First-principles data

SCAN predicts that hexagonal Y-Cu-Zn-Al compound Y<sub>3</sub>CuZn<sub>2</sub>Al<sub>3</sub> in P-62m has a volume of the conventional unit cell (9 atoms) of 175.6 Å³.